Simulation summary

1. CoNi2Cu (space group R-3m): PBEsol density of states N(E) averaged over approximately E_F ± 0.2 eV 1.062 states/eV per atom, Fermi velocity averaged over the Fermi surface 3.140 10⁵ m/s, spin polarisation in the vicinity of the Fermi level -67.00 %, Hill shear modulus 97.89 GPa, E_VRH 255.2 GPa, stiffness matrix element C11 386.1 GPa
2. Ba2Pd6ZnGe (space group C2/m): r²SCAN CIELAB lightness L* 77, a* coordinate in CIELAB color space 0.00, b* -2, chroma C* 2
3. Al7P3As3Sb (space group R3m): PBEsol (remark: without LO-TO splitting) highest phonon wavenumber at q = 0 (without LO–TO splitting) 453 1/cm
4. Ca2Co4B4ON (space group Cmmm), +2.4% strain applied along the [100] axis: HSE06 calculated E_g 0.00 eV
5. ordered Mg0.5Zn0.5Se (space group Pmn2_1), p-type conduction: r2SCAN + SOC highest power factor normalised by the relaxation time at 300 K 8.9 ×10¹⁰ W/(m K² s), highest power factor normalised by the relaxation time at 600 K 23 ×10¹⁰ W/(m K² s), highest power factor normalised by the relaxation time at 900 K 43 ×10¹⁰ W/(m K² s)
6. Sc2AuAl (space group P4/mmm): PET-MAD-S 1.6 (machine-learned potential) (remark: without LO-TO splitting) highest phonon wavenumber at q = 0 (without LO–TO splitting) 271 1/cm
7. Ca2TaMoO6 (space group P2_1/m): r2SCAN+U+rVV10 bulk modulus 176 GPa
8. γ-InSe (space group R3m), In vacancy (V_In), 3a (0, 0, 0): r2SCAN+rVV10 with HSE06 band edges (remark: further charges may be stable) E(0/-1) - E_VBM 0.04 eV, E_CBM - E(0/-1) 1.11 eV
9. CaNbRh (space group P4/nmm): r2SCAN+rVV10 11 component of the elastic stiffness tensor in Voigt notation 164 GPa, 12 component of the elastic stiffness tensor in Voigt notation 38.1 GPa, 13 component of the elastic stiffness tensor in Voigt notation 36.1 GPa, 33 component of the elastic stiffness tensor in Voigt notation 121 GPa, 44 component of the elastic stiffness tensor in Voigt notation 15.1 GPa, 66 component of the elastic stiffness tensor in Voigt notation 41.8 GPa
10. DyTaO4 (space group P2/c): r²SCAN 46 component of the elastic stiffness tensor in Voigt notation -4.5 GPa
11. HgIn2ZrBr6 (space group R3): r2SCAN+rVV10 shifted to the HSE06 gap n(E ⊥ c) at 589 nm 2.38, refractive index n in the crystallographic c direction at λ = 589 nm 2.49
12. cubic SiGe(110)/cubic GaAs(110) heterojunction: r2SCAN+rVV10 with dielectric-dependent hybrid r2SCAN band edges (remark: not checked against measurements) valence band step from GaAs to SiGe 0.29 eV, conduction band step from GaAs to SiGe -0.04 eV
13. Hf2Fe3Ir (space group P6_3/mmc): r²SCAN maximum spin moment within an atomic sphere 2.44 μ_B, relative energy of the lowest-lying non-altermagnetic spin structure (lowest altermagnet taken as zero) -253 meV per magnetic atom
14. In2Te2Se (space group Cc): r2SCAN+rVV10 and r2SCAN maximum squared thickness-shear coupling factor 2.2 %, thin-film piezo coefficient e31f (max.) 0.24 C/m2, highest figure of merit for piezoelectric energy harvesting 0.5 GPa
15. CrSiSe3 (space group R-3): r2SCAN+rVV10 and PBEsol+U high-frequency dielectric constant 10.4, ionic contribution to the dielectric constant 1.48, index of refraction (n) 3.23, birefringence Δn 0.895, sub-bandgap reflectance 0.278, clamped-ion polarisability 19.9 Å³ per formula unit
16. Zr2NbSnS6Te2 (space group Cm): MVS density of states N(E) averaged over approximately E_F ± 0.4 eV 0.250 states/eV per atom